ordered Cs0.5Li0.5F [C2/c] by HSE06 -> calculated VBM–CBM gap 8.40 eV
Pb(SCN)2 [Pm] by HSE06 -> calculated VBM–CBM gap 3.40 eV
antifluorite Rb2S by HSE06 -> calculated VBM–CBM gap 3.04 eV
CsRbPt [F-43m] by HSE06 -> calculated VBM–CBM gap 2.17 eV